Computed values

Q: What does DFT (r2SCAN) give for BiBaO2I (space group Cmcm)?
A: The bulk elastic modulus is 37 GPa.